Computed values

Compound	Space group	Theory	Remark	Result
Hg2Zr12N11	P-3m1	r²SCAN	-	unit cell volume 331.2 Å³; number of atoms in the cell 25
VSn4Te10	P-3m1	r2SCAN+D3(BJ)	doubtful: it relaxed to a cell whose proportions differ from the given one's by over 8%	cell volume V 467.0 Å³; number of formula units Z 1
defect chalcopyrite ZnGa2Te4	I-4	r²SCAN	-	conventional cell volume 430.9 Å³; number of atoms in the cell 14
NaAlP2Se3S3	P1	HSE06+D3	-	conventional cell volume (Z = 1) 228.8 Å³; volume per atom 22.88 Å³
PbNbO3	Imma	r²SCAN	-	cell volume (Z = 4) 266.2 Å³
Hf4ZrS4Se6	Cm	PET-OMat-S+D3(BJ) (machine-learned potential)	-	volume of the unit cell 699.1 Å³; number of atoms in the cell 30
KBa3Mg8(PO4)8	P-1	r2SCAN0	-	cell volume V 788.3 Å³; number of atoms in the cell 52
La5Ni2Si	I4/mcm	r²SCAN	-	unit cell volume (32 atoms) 845.1 Å³
IrCu2	Immm	r2SCAN+SOC	-	cell volume V 75.76 Å³; number of atoms in the cell 6
Li5TiNAs2	P4/mmm	TPSS	-	conventional cell volume (9 atoms) 124.8 Å³; volume per atom 13.86 Å³
TaMo4Si3	I4/mcm	r²SCAN	-	unit cell volume (Z = 4) 465.9 Å³
RbLuHfO4	Pmc21	HSEsol	-	unit cell volume (28 atoms) 391.4 Å³; volume per atom 13.98 Å³
ScMnCo2C	P4/mmm	r²SCAN	-	unit cell volume (5 atoms) 62.90 Å³
SiGe	P3m1	PBEsol	-	unit cell volume 169.9 Å³; number of formula units Z 4
Cs2HgTe2	I4/mmm	r2SCAN+D3(BJ)	-	unit-cell volume (Z = 2) 556.5 Å³
Hf2CuAl	Amm2	r²SCAN	-	cell volume 143.8 Å³; number of atoms in the cell 8
Ti2C	P-3m1	r²SCAN	-	unit cell volume 39.84 Å³; number of atoms in the cell 3
LiPaS3	C2/m	r2SCAN+rVV10	-	unit cell volume 484.4 Å³; number of atoms in the cell 20
Na4IrO4	I4/m	PBEsol	-	unit cell volume 236.1 Å³; number of atoms in the cell 18
WMoRu3Rh3	Amm2	HISS	-	volume of the unit cell (16 atoms) 217.5 Å³
MnFeSe2I	P21/m	r2SCAN+rVV10	-	cell volume (10 atoms) 256.3 Å³
TlCN	R3m	r²SCAN	-	volume of the conventional unit cell (hexagonal axes) 182.4 Å³; number of atoms in the cell 9
Au2AsPO8	P-4	vdW-DF3-opt2	-	unit-cell volume 157.9 Å³; number of formula units Z 1; volume per atom 13.16 Å³
NbCrMnGaC2	P-6m2	PBEsol	-	unit cell volume (12 atoms) 133.6 Å³
La2Co17	R-3m	PBEsol	-	cell volume (hexagonal axes, Z = 3) 715.3 Å³
U3Ni4Si4	Immm	r²SCAN	-	conventional cell volume 364.8 Å³; number of formula units Z 2
ScPdNi4	F-43m	r²SCAN	-	volume of the conventional unit cell 301.6 Å³; number of formula units Z 4
Gd3Ir	Pnma	r²SCAN	-	volume of the unit cell 449.0 Å³; number of formula units Z 4
AuCu3Sn4	P-3m1	SevenNet-l3i5 (machine-learned potential)	-	volume of the unit cell (8 atoms) 162.8 Å³
BaAcTe2F3	P4mm	r2SCAN+rVV10	-	volume of the unit cell (Z = 1) 172.5 Å³; volume per atom 24.64 Å³
Rb2MnCoF6	P4/mmm	PBE+U	-	unit-cell volume 153.4 Å³; number of formula units Z 1; volume per atom 15.34 Å³
MgLaAg2	Fm-3m	r²SCAN	-	volume of the conventional unit cell (Z = 4) 378.0 Å³